Simulation summary

- RbNa3O2 (P21/m): r2SCAN conventional cell volume 187.2 Å³, number of formula units Z 2
- NaCl-type tin arsenide: PBE volume of the unit cell 195.2 Å³, number of formula units Z 4, volume per atom 24.40 Å³
- TaNb12Al3 (Pmmm): r2SCAN volume of the unit cell 282.4 Å³, number of formula units Z 1, volume per atom 17.65 Å³
- YRhH<sub>3</sub> (Cmcm): r2SCAN unit cell volume (Z = 4) 200.6 Å³
- V<sub>6</sub>CrGe (Pm-3): r2SCAN unit-cell volume (Z = 1) 104.3 Å³
- Ti<sub>2</sub>Cr<sub>2</sub>C<sub>3</sub> (R3m): PBEsol volume of the unit cell (hexagonal axes, 21 atoms) 209.1 Å³
- silver copper sulfide (Cmcm): r2SCAN cell volume 220.0 Å³, number of atoms in the cell 12, volume per atom 18.33 Å³
- In<sub>3</sub>GaN<sub>4</sub> (Cm): PET-OMat-S (machine-learned potential) unit cell volume 239.2 Å³, number of atoms in the cell 16
- perovskite CaTcO<sub>3</sub>: SCAN volume of the unit cell 230.6 Å³, number of formula units Z 4
- ScTe<sub>3</sub> (Cmcm): vdW-DF3-opt2 conventional cell volume 444.8 Å³, number of atoms in the cell 16
- CaMg5AlGa (C2/c): r2SCAN unit cell volume 750.3 Å³, number of formula units Z 4, volume per atom 23.45 Å³
- Li<sub>3</sub>MgMn<sub>4</sub>SiAs<sub>3</sub> (Pmm2): r2SCAN unit cell volume (Z = 1) 206.3 Å³
- ZrTiMo (Imma): r2SCAN unit cell volume 221.9 Å³, number of formula units Z 4, volume per atom 18.49 Å³
- Pb<sub>2</sub>HgS<sub>3</sub> (Cmcm): r2SCAN unit-cell volume (Z = 4) 603.5 Å³
- HfZrNbN3 (P3m1): PET-MAD-S 1.6 (machine-learned potential) unit cell volume 138.7 Å³, number of atoms in the cell 12
- MoNi4P (P4/nmm): r2SCAN conventional cell volume 140.9 Å³, number of atoms in the cell 12, volume per atom 11.74 Å³